rhombohedral Y₂MnRh₃ [R-3m]
functional: r2SCAN
energy above the convex hull: 0.0 meV/atom
cohesive energy per atom: 5.36 eV per atom
electronic density of states at the Fermi level N(EF): 0.52 per eV per atom
γ_bare: 7.38 mJ/(mol K²)
theoretical density: 8.42 g/cm^3

hexagonal Nb₄SnB₂S [P-6m2]
functional: r2SCAN
energy above the convex hull: 3 meV/atom
cohesive energy per atom: 6.30 eV per atom
electronic density of states at the Fermi level N(EF): 0.37 per eV per atom
γ_bare: 6.96 mJ/(mol K²)
theoretical density: 7.36 g/cm^3
formation energy E_f calculated with spin–orbit coupling (SOC): -0.760 eV per atom

Cd2WVN4 [P-6m2], on the lattice of Cd2WMoN4
functional: PBEsol+DMFT
γ: 17.808 mJ/(mol K²)

Sr2InSbP [P21/m]
functional: r2SCAN+rVV10
energy above the convex hull: 121 meV/atom
cohesive energy per atom: 3.51 eV per atom
electronic density of states at the Fermi level N(EF): 0.41 per eV per atom
γ_bare: 4.85 mJ/(mol K²)
theoretical density: 4.52 g/cm^3
formation energy E_f calculated with spin–orbit coupling (SOC): -0.935 eV per atom

orthorhombic Sn₃SiO₈ [Immm]
functional: r2SCAN, quasi-harmonic to first order, at constant pressure, with the electrons' part, if any
r2SCAN-calculated heat capacity Cp at room temperature: 214 J/(mol K)

Nd4N2Se3 [C2/c]
functional: r2SCAN
lattice vibrational entropy at 50 K: 38.7 J/(mol K)
lattice vibrational entropy at 100 K: 114.3 J/(mol K)
lattice vibrational entropy at 200 K: 226.8 J/(mol K)
lattice vibrational entropy at 298 K: 304.2 J/(mol K)
lattice vibrational entropy at 600 K: 452.7 J/(mol K)
lattice vibrational entropy at 1000 K: 565.2 J/(mol K)

Mg4Ir7As6 [Im-3m]
functional: r2SCAN
energy above the convex hull: 6 meV/atom
cohesive energy per atom: 4.85 eV per atom
electronic density of states at the Fermi level N(EF): 0.35 per eV per atom
γ_bare: 13.9 mJ/(mol K²)
theoretical density: 11.75 g/cm^3
formation energy E_f calculated with spin–orbit coupling (SOC): -0.481 eV per atom

orthorhombic Ni₅Pd [Pmmn]
functional: r2SCAN
energy above the convex hull: 36 meV/atom
cohesive energy per atom: 4.53 eV per atom
electronic density of states at the Fermi level N(EF): 1.21 per eV per atom
γ_bare: 17.10 mJ/(mol K²)
theoretical density: 9.75 g/cm^3